orthorhombic nickel monogermanide (space group Pnma, orthorhombic) was studied in PET-OMAD-S (machine-learned potential), where its cell volume equals 104.8 Å³ and its number of formula units Z equals 4.
Within vdW-DF3-opt2, lutetium nickel borocarbide (LuNi2B2C) (space group I4/mmm, tetragonal) is found to have a unit cell volume (12 atoms) of 125.2 Å³ and a volume per atom of 10.43 Å³.
Within r²SCAN+U, trititanium pentaoxide (Ti3O5) (space group C2/m, monoclinic) is found to have a unit cell volume (Z = 4) of 358.1 Å³.
BaAuZn2Al (space group Imm2, orthorhombic) was studied in r²SCAN, where its cell volume V (Z = 2) equals 224.6 Å³ and its volume per atom equals 22.46 Å³.
Within GGA-PBEsol, fcc copper is found to have a volume of the unit cell (4 atoms) of 45.35 Å³.
Within r²SCAN+D3(BJ)-ATM, CaBiSbTiO6 (space group R3, rhombohedral) is found to have a conventional cell volume (hexagonal axes, 30 atoms) of 424.5 Å³ and a volume per atom of 14.15 Å³.
Na5Co2F12 (space group P1, triclinic) was studied in r²SCAN+U, where its conventional cell volume equals 240.7 Å³ and its number of formula units Z equals 1.
MnNiIr2 (space group P4/mmm) was studied in r²SCAN, where its unit-cell volume equals 51.80 Å³ and its number of atoms in the cell equals 4.
lithium alanate (LiAlH4) (space group Cc, monoclinic) was studied in r²SCAN, where its conventional cell volume equals 376.1 Å³, its number of formula units Z equals 4 and its volume per atom equals 15.67 Å³.
Within HISS, Ba2SrLa3Ca6 (space group I4mm, tetragonal) is found to have a volume of the conventional unit cell of 1150 Å³, a number of atoms in the cell of 24 and a volume per atom of 47.92 Å³.
MgHf2TiN4 (space group P-6m2, hexagonal) was studied in r²SCAN, where its volume of the conventional unit cell (16 atoms) equals 174.9 Å³ and its volume per atom equals 10.93 Å³.
ScHf4N5 (space group I4/m, tetragonal) was studied in GGA-PBE, where its unit cell volume equals 232.0 Å³ and its number of formula units Z equals 2.
Within r²SCAN, MoAl2 (space group P6222, hexagonal) is found to have a volume of the conventional unit cell of 136.8 Å³, a number of atoms in the cell of 9 and a volume per atom of 15.20 Å³.
In6AlGa3P10 (space group Pm, monoclinic) was studied in SOGGA, where its unit cell volume equals 460.2 Å³ and its number of formula units Z equals 1.
tin(II) oxide (SnO) (space group P21/c, monoclinic) was studied in r²SCAN, where its volume of the conventional unit cell (8 atoms) equals 164.0 Å³ and its volume per atom equals 20.50 Å³.
Ni4SnSb12 (space group Im-3, cubic) was studied in r²SCAN, where its conventional cell volume (34 atoms) equals 791.9 Å³.
Within GGA-PBEsol, HfCuZn (space group P-6m2, hexagonal) is found to have a unit-cell volume of 45.83 Å³ and a number of formula units Z of 1.
CsO3Cl (space group R3m) was studied in GGA-PBEsol, where its conventional cell volume (hexagonal axes) equals 289.3 Å³ and its number of atoms in the cell equals 15.
La2GaPS6 (space group Pc, monoclinic) was studied in r²SCAN, where its unit-cell volume equals 471.6 Å³ and its number of atoms in the cell equals 20.
Within r²SCAN, Ca3MgW4O16 (space group C2) is found to have a volume of the unit cell of 599.9 Å³ and a number of atoms in the cell of 48.
Within GGA-PBEsol, Ti2NbCo3 (space group Amm2, orthorhombic) is found to have a volume of the conventional unit cell of 158.9 Å³ and a number of atoms in the cell of 12.
Within GGA-PBEsol, TlBiO2 (space group I-4) is found to have a cell volume V of 755.8 Å³ and a number of atoms in the cell of 32.
Within PET-OMat-S (machine-learned potential), WCoNiPdSi8 (space group R3m) is found to have a cell volume (hexagonal axes, 36 atoms) of 521.9 Å³ and a volume per atom of 14.50 Å³.
W3C2 (space group Cmcm, orthorhombic) was studied in SevenNet-0 (machine-learned potential), where its cell volume equals 229.8 Å³, its number of formula units Z equals 4 and its volume per atom equals 11.49 Å³.